{"formula": "hexagonal dysprosium trihydroxide", "xc": "r2SCAN meta-GGA", "H quadrupolar coupling constant C_Q (absolute value) [MHz]": 0.312, "highest-frequency H NQR line [MHz]": 0.235}
{"formula": "Tl4Bi3InS8", "sg": "R-3m", "xc": "r2SCAN+rVV10", "In quadrupolar coupling constant C_Q (absolute value) [MHz]": 25.9, "highest-frequency In NQR line [MHz]": 4.32}